Simulation summary

r²SCAN+rVV10 run on C24H34O6 in C2 finished: unit cell volume (128 atoms) = 1093 Å³
PET-MAD-S 1.6 (machine-learned potential) run on LaMg in Imma finished: unit cell volume = 247.1 Å³, number of formula units Z = 4
PET-MAD-S 1.6+D3(BJ) (machine-learned potential) run on Sc5GaN6 in C2/m finished: unit cell volume (Z = 2) = 260.8 Å³
DFT (PBEsol) run on Pb2GeSn in Pmm2 finished: unit cell volume = 278.2 Å³, number of atoms in the cell = 8
r2SCAN meta-GGA run on Ti2NbO6 (titanium niobium oxide) in P-31m finished: conventional cell volume = 95.76 Å³, number of atoms in the cell = 9, volume per atom = 10.64 Å³
r2SCAN meta-GGA run on W3NiB3 (tungsten nickel boride) in Cmcm finished: unit cell volume = 287.3 Å³, number of formula units Z = 4
PBE0 run on AgZr7O16 (silver zirconium oxide) in P1 finished: volume of the conventional unit cell = 271.9 Å³, number of atoms in the cell = 24, volume per atom = 11.33 Å³
SevenNet-l3i5 (machine-learned potential) run on F1 H1 Lu2 O2 in R3m finished: unit cell volume (hexagonal axes) = 220.4 Å³, number of formula units Z = 3
DFT (PBE) run on In2GaAlN4 (indium gallium aluminum nitride) in Pm finished: volume of the unit cell = 107.5 Å³, number of formula units Z = 1, volume per atom = 13.44 Å³
OFR2 run on KNaO in P4/nmm finished: conventional cell volume (6 atoms) = 96.17 Å³, volume per atom = 16.03 Å³
HSE06 hybrid DFT run on S1 Sb1 Sc2 in Pmmn finished: unit cell volume (Z = 2) = 173.7 Å³
MACE-MPA-0 (machine-learned potential) run on rock-salt InSe in Fm-3m finished: unit cell volume = 211.8 Å³, number of atoms in the cell = 8